| formula | space group | method | result |
|---|---|---|---|
| N₂SeSr₄ | Cmcm | r2SCAN | unit cell volume (Z = 4) 674.9 Å³; volume per atom 24.10 Å³ |
| LaRu4Sb12 | Im-3 | BEEF-vdW | unit cell volume 844.2 Å³; number of formula units Z 2 |
| Ba₃NbO₉V₂ | Cm | r²SCAN+U | unit cell volume 389.4 Å³; number of formula units Z 2; volume per atom 12.98 Å³ |
| LiHfRhSi | F-43m | vdW-DF3-opt1 | unit cell volume 229.1 Å³; number of formula units Z 4 |
| BS₅Y₆ | C2/m | SevenNet-l3i5 (machine-learned potential) | unit cell volume 499.3 Å³; number of formula units Z 2; volume per atom 20.80 Å³ |
| BaP2TeO8 | C2/m | r2SCAN | unit cell volume (Z = 2) 359.0 Å³; volume per atom 14.96 Å³ |
| CaPt₂Zn₄ | P4₂/mnm | r2SCAN | unit cell volume (Z = 2) 237.0 Å³ |
| SSeZn₂ | Ima2 | PBE | unit cell volume (32 atoms) 695.2 Å³; volume per atom 21.72 Å³ |
| InIr₂S₄ | Fd3̄m | r²SCAN+rVV10 | unit cell volume (56 atoms) 1108 Å³ |
| BH₆Sc | Pban | r²SCAN+rVV10 | unit cell volume 113.9 Å³; number of formula units Z 2 |
| Mn4Al3GaGe4 | I4mm | AM05 | unit cell volume 345.6 Å³; number of atoms in the cell 24; volume per atom 14.40 Å³ |
| Cu₂SiTe₄Zn | I4̄2m | HSE06+D3 | unit cell volume (Z = 2) 408.2 Å³ |
| Li2TaVO6 | R3 | LDA | unit cell volume (hexagonal axes, Z = 3) 287.1 Å³; volume per atom 9.570 Å³ |
| hexagonal LiZnSb | P63mc | r2SCAN | unit cell volume 121.6 Å³; number of formula units Z 2 |
| B₄Nb₃Ti | Pmm2 | HSE06 | unit cell volume (8 atoms) 88.42 Å³ |
| CoPdRu₂Si₈ | P2/m | LDA | unit cell volume 171.3 Å³; number of formula units Z 1 |